DFT results

| formula | space group | method | result |
|---|---|---|---|
| GaAsO₄ | I4₁md | r²SCAN | zz component of the Ga electric-field-gradient tensor in its principal axis system 3.75 ×10²¹ V/m²; EFG asymmetry (Ga) 0.23; absolute value of the nuclear quadrupole coupling constant of gallium 15.5 MHz; highest Ga NQR frequency 7.82 MHz; zz component of the As electric-field-gradient tensor in its principal axis system 11.6 ×10²¹ V/m²; EFG asymmetry (As) 0.02 |
| La2PdZn4Si3 | P-4m2 | r²SCAN | zz component of the La electric-field-gradient tensor in its principal axis system -5.91 ×10²¹ V/m²; EFG asymmetry (La) 0.58; absolute value of the nuclear quadrupole coupling constant of lanthanum 29.5 MHz; highest La NQR frequency 6.09 MHz; zz component of the Pd electric-field-gradient tensor in its principal axis system -3.74 ×10²¹ V/m²; EFG asymmetry (Pd) 0.00 |
| Sr₂Ni₂Zn | R-3m | r²SCAN+rVV10 | zz component of the Sr electric-field-gradient tensor in its principal axis system -3.58 ×10²¹ V/m²; EFG asymmetry (Sr) 0.00; absolute value of the nuclear quadrupole coupling constant of strontium 26.4 MHz; highest Sr NQR frequency 4.40 MHz; zz component of the Ni electric-field-gradient tensor in its principal axis system 4.15 ×10²¹ V/m²; EFG asymmetry (Ni) 0.00 |
| Sr2NiRh2 | Cmce | r²SCAN | zz component of the Sr electric-field-gradient tensor in its principal axis system -5.57 ×10²¹ V/m²; EFG asymmetry (Sr) 0.76; absolute value of the nuclear quadrupole coupling constant of strontium 41.1 MHz; highest Sr NQR frequency 6.52 MHz; zz component of the Ni electric-field-gradient tensor in its principal axis system -5.10 ×10²¹ V/m²; EFG asymmetry (Ni) 0.84 |
| Sr₂Pd₂Pt₂P₃ | I-4m2 | r²SCAN | zz component of the Sr electric-field-gradient tensor in its principal axis system 1.54 ×10²¹ V/m²; EFG asymmetry (Sr) 0.00; absolute value of the nuclear quadrupole coupling constant of strontium 11.4 MHz; highest Sr NQR frequency 1.89 MHz |
| NiPtP | P2₁/m | r²SCAN | zz component of the Ni electric-field-gradient tensor in its principal axis system -2.26 ×10²¹ V/m²; EFG asymmetry (Ni) 0.96; absolute value of the nuclear quadrupole coupling constant of nickel 8.87 MHz; highest Ni NQR frequency 5.07 MHz; zz component of the P electric-field-gradient tensor in its principal axis system -1.28 ×10²¹ V/m²; EFG asymmetry (P) 0.33 |
| Sn₂SbSe₃ | Immm | r²SCAN+rVV10 | zz component of the Sn electric-field-gradient tensor in its principal axis system -2.98 ×10²¹ V/m²; EFG asymmetry (Sn) 0.70; zz component of the Sb electric-field-gradient tensor in its principal axis system -21.0 ×10²¹ V/m²; EFG asymmetry (Sb) 0.77; absolute value of the nuclear quadrupole coupling constant of antimony 275 MHz; highest Sb NQR frequency 75.7 MHz |
| Sr2Cu2US5 | C2/m | r²SCAN | zz component of the Sr electric-field-gradient tensor in its principal axis system 4.00 ×10²¹ V/m²; EFG asymmetry (Sr) 0.12; absolute value of the nuclear quadrupole coupling constant of strontium 29.5 MHz; highest Sr NQR frequency 4.91 MHz; zz component of the Cu electric-field-gradient tensor in its principal axis system 2.23 ×10²¹ V/m²; EFG asymmetry (Cu) 0.42 |
| CsRb₂TlCl₄ | P2/m | r²SCAN+rVV10 | zz component of the Cs electric-field-gradient tensor in its principal axis system -2.05 ×10²¹ V/m²; EFG asymmetry (Cs) 0.60; absolute value of the nuclear quadrupole coupling constant of cesium 0.170 MHz; highest Cs NQR frequency 0.035 MHz; zz component of the Tl electric-field-gradient tensor in its principal axis system -1.57 ×10²¹ V/m²; EFG asymmetry (Tl) 0.89 |
| Sr₂Cu(HSeO₃)₂(SeO₃)₂ | P-1 | r²SCAN+U | zz component of the Sr electric-field-gradient tensor in its principal axis system 4.79 ×10²¹ V/m²; EFG asymmetry (Sr) 0.29; absolute value of the nuclear quadrupole coupling constant of strontium 35.3 MHz; highest Sr NQR frequency 5.85 MHz; zz component of the Cu electric-field-gradient tensor in its principal axis system -9.09 ×10²¹ V/m²; EFG asymmetry (Cu) 0.04 |
| Rb₅As₂Br₂ | Cmce | r²SCAN+rVV10 | zz component of the As electric-field-gradient tensor in its principal axis system -25.5 ×10²¹ V/m²; EFG asymmetry (As) 0.43; absolute value of the nuclear quadrupole coupling constant of arsenic 192 MHz; highest As NQR frequency 98.8 MHz; zz component of the Br electric-field-gradient tensor in its principal axis system 1.47 ×10²¹ V/m²; EFG asymmetry (Br) 0.38 |
| BaEu₂PtO₅ | P-4b2 | r²SCAN | zz component of the Ba electric-field-gradient tensor in its principal axis system -5.30 ×10²¹ V/m²; EFG asymmetry (Ba) 0.00; absolute value of the nuclear quadrupole coupling constant of barium 30.3 MHz; highest Ba NQR frequency 15.1 MHz |
| Ba₂MgV₂Si₄O₁₄ | P1 | r²SCAN+U | zz component of the Mg electric-field-gradient tensor in its principal axis system -3.85 ×10²¹ V/m²; EFG asymmetry (Mg) 0.89; absolute value of the nuclear quadrupole coupling constant of magnesium 18.5 MHz; highest Mg NQR frequency 4.99 MHz |
| TlCo₂SnCl₈ | R-3 | r²SCAN+U+rVV10 | zz component of the Sn electric-field-gradient tensor in its principal axis system -0.73 ×10²¹ V/m²; EFG asymmetry (Sn) 0.00 |
| C14H17IO3 | P-1 | r²SCAN+rVV10 | zz component of the I electric-field-gradient tensor in its principal axis system 108 ×10²¹ V/m²; EFG asymmetry (I) 0.13; absolute value of the nuclear quadrupole coupling constant of iodine 1800 MHz; highest I NQR frequency 538 MHz |
| Pd₆Cu₂Ag | P-6m2 | r²SCAN | zz component of the Cu electric-field-gradient tensor in its principal axis system -1.02 ×10²¹ V/m²; EFG asymmetry (Cu) 0.00; absolute value of the nuclear quadrupole coupling constant of copper 5.45 MHz; highest Cu NQR frequency 2.72 MHz; zz component of the Ag electric-field-gradient tensor in its principal axis system -1.81 ×10²¹ V/m²; EFG asymmetry (Ag) 0.00 |
| MgAlH₅ | C222₁ | r²SCAN | zz component of the Mg electric-field-gradient tensor in its principal axis system -0.81 ×10²¹ V/m²; EFG asymmetry (Mg) 0.71; absolute value of the nuclear quadrupole coupling constant of magnesium 3.91 MHz; highest Mg NQR frequency 1.08 MHz; zz component of the Al electric-field-gradient tensor in its principal axis system -2.52 ×10²¹ V/m²; EFG asymmetry (Al) 0.11 |
| Zr8O2N | P-3m1 | r²SCAN | zz component of the O electric-field-gradient tensor in its principal axis system 3.98 ×10²¹ V/m²; EFG asymmetry (O) 0.00; absolute value of the nuclear quadrupole coupling constant of oxygen 2.47 MHz; highest O NQR frequency 0.740 MHz; zz component of the N electric-field-gradient tensor in its principal axis system -0.90 ×10²¹ V/m²; EFG asymmetry (N) 0.00 |
| SiH₄Se | Amm2 | r²SCAN+rVV10 | zz component of the Si electric-field-gradient tensor in its principal axis system -5.30 ×10²¹ V/m²; EFG asymmetry (Si) 0.96; zz component of the Se electric-field-gradient tensor in its principal axis system -36.1 ×10²¹ V/m²; EFG asymmetry (Se) 0.45 |
| Si(NH2)2F2 | C2/m | r²SCAN+rVV10 | zz component of the F electric-field-gradient tensor in its principal axis system 11.7 ×10²¹ V/m²; EFG asymmetry (F) 0.04 |
| Cs₂HgAlBr₅ | I4mm | r²SCAN+rVV10 | zz component of the Cs electric-field-gradient tensor in its principal axis system 2.76 ×10²¹ V/m²; EFG asymmetry (Cs) 0.29; absolute value of the nuclear quadrupole coupling constant of cesium 0.229 MHz; highest Cs NQR frequency 0.049 MHz; zz component of the Al electric-field-gradient tensor in its principal axis system 0.96 ×10²¹ V/m²; EFG asymmetry (Al) 0.00 |
| Nb₆AlSn | Pm-3 | r²SCAN | zz component of the Nb electric-field-gradient tensor in its principal axis system 11.0 ×10²¹ V/m²; EFG asymmetry (Nb) 0.44; absolute value of the nuclear quadrupole coupling constant of niobium 85.3 MHz; highest Nb NQR frequency 14.0 MHz; zz component of the Al electric-field-gradient tensor in its principal axis system 0.00 ×10²¹ V/m²; zz component of the Sn electric-field-gradient tensor in its principal axis system 0.00 ×10²¹ V/m² |
| Sr₆BiSb₂I₃ | C2/m | r²SCAN+rVV10 | zz component of the Bi electric-field-gradient tensor in its principal axis system 13.7 ×10²¹ V/m²; EFG asymmetry (Bi) 0.00; absolute value of the nuclear quadrupole coupling constant of bismuth 140 MHz; highest Bi NQR frequency 23.3 MHz; zz component of the Sb electric-field-gradient tensor in its principal axis system 6.04 ×10²¹ V/m²; EFG asymmetry (Sb) 0.00 |
| HfNb3Sn2C2 | P3m1 | r²SCAN | zz component of the Hf electric-field-gradient tensor in its principal axis system 10.5 ×10²¹ V/m²; EFG asymmetry (Hf) 0.00; absolute value of the nuclear quadrupole coupling constant of hafnium 857 MHz; highest Hf NQR frequency 184 MHz |
| YHfSi | P4/nmm | r²SCAN | zz component of the Y electric-field-gradient tensor in its principal axis system -5.13 ×10²¹ V/m²; EFG asymmetry (Y) 0.00; zz component of the Si electric-field-gradient tensor in its principal axis system 0.05 ×10²¹ V/m²; EFG asymmetry (Si) 0.00 |
| SrLaScO₄ | Cmc2₁ | r²SCAN | zz component of the Sr electric-field-gradient tensor in its principal axis system 6.15 ×10²¹ V/m²; EFG asymmetry (Sr) 0.95; absolute value of the nuclear quadrupole coupling constant of strontium 45.4 MHz; highest Sr NQR frequency 6.97 MHz; zz component of the La electric-field-gradient tensor in its principal axis system -14.6 ×10²¹ V/m²; EFG asymmetry (La) 0.36 |
| CaVP4O12 | C2/c | r²SCAN+U | zz component of the Ca electric-field-gradient tensor in its principal axis system -1.54 ×10²¹ V/m²; EFG asymmetry (Ca) 0.64; absolute value of the nuclear quadrupole coupling constant of calcium 1.52 MHz; highest Ca NQR frequency 0.312 MHz; zz component of the V electric-field-gradient tensor in its principal axis system -1.75 ×10²¹ V/m²; EFG asymmetry (V) 0.28 |
| Ba₃Zn₂In₃ | Cmcm | r²SCAN | zz component of the Zn electric-field-gradient tensor in its principal axis system 2.39 ×10²¹ V/m²; EFG asymmetry (Zn) 0.04; absolute value of the nuclear quadrupole coupling constant of zinc 7.04 MHz; highest Zn NQR frequency 2.11 MHz |
| Rb₂CuVI₆ | C2 | r²SCAN+U+rVV10 | zz component of the Rb electric-field-gradient tensor in its principal axis system -1.89 ×10²¹ V/m²; EFG asymmetry (Rb) 0.47; absolute value of the nuclear quadrupole coupling constant of rubidium 6.11 MHz; highest Rb NQR frequency 3.17 MHz; zz component of the Cu electric-field-gradient tensor in its principal axis system 1.49 ×10²¹ V/m²; EFG asymmetry (Cu) 0.72 |
| Ca₈PdZn₂ | C2/m | r²SCAN | zz component of the Pd electric-field-gradient tensor in its principal axis system 0.51 ×10²¹ V/m²; EFG asymmetry (Pd) 0.97; absolute value of the nuclear quadrupole coupling constant of palladium 8.13 MHz; highest Pd NQR frequency 2.16 MHz; zz component of the Zn electric-field-gradient tensor in its principal axis system -2.59 ×10²¹ V/m²; EFG asymmetry (Zn) 0.50 |
| Al₂SiSe | I-42d | r²SCAN | zz component of the Al electric-field-gradient tensor in its principal axis system -5.28 ×10²¹ V/m²; EFG asymmetry (Al) 0.48; absolute value of the nuclear quadrupole coupling constant of aluminum 18.7 MHz; highest Al NQR frequency 5.39 MHz; zz component of the Si electric-field-gradient tensor in its principal axis system -0.22 ×10²¹ V/m²; EFG asymmetry (Si) 0.00 |
| Rb₂ErInBr₆ | P2₁/c | r²SCAN+rVV10 | zz component of the Rb electric-field-gradient tensor in its principal axis system -1.72 ×10²¹ V/m²; EFG asymmetry (Rb) 0.56; absolute value of the nuclear quadrupole coupling constant of rubidium 5.54 MHz; highest Rb NQR frequency 2.91 MHz; zz component of the In electric-field-gradient tensor in its principal axis system 1.67 ×10²¹ V/m²; EFG asymmetry (In) 0.57 |